Compound & Symmetry & Case & Functional & Result \\
\hline
Ta-Cr-Mo compound Ta6CrMo5 & Immm & (010) in-plane biaxial strain of +3% & GGA-PBEsol & near-Fermi-level density of states (DOS, window half-width ≈ 0.4 eV) 0.818 states/eV per atom; energy relative to the unstrained structure 36.42 meV/atom; avg. in-plane stress (+ = tension) 11.64 GPa \\
zirconium indium carbide (Zr3InC) & Pm-3m & neutral indium-site vacancy (VIn), supercell of 40 atoms & r²SCAN & near-Fermi-level density of states (DOS, window half-width ≈ 0.4 eV) 0.552 states/eV per atom \\
strontium scandium sulfide (SrScS2) & Imma & P-1 ordering & AM05 & near-Fermi-level density of states (DOS, window half-width ≈ 0.4 eV) 0.446 states/eV per atom \\
Ce2Si7 & Cmmm & - & GGA-PBEsol & near-Fermi-level density of states (DOS, window half-width ≈ 0.4 eV) 1.006 states/eV per atom \\